DFT results

According to r2SCAN meta-GGA, Hf2TaAg (P4/mmm) has a unscreened plasma energy of free electrons of 3.99 eV, a least unscreened plasma energy over polarisations of 2.51 eV, a lowest plasmon of 14.73 eV, a plasmonic quality −ε1/ε2 at 633 nm of 0.28, a sunlight absorbed by an opaque piece of 38 % and a daylight through a 10 nm film of 20 %.